Simulation summary

[BEEF-vdW] TiCoGa₅ in P4/mmm, #123: volume of the unit cell (Z = 1) = 110.2 Å³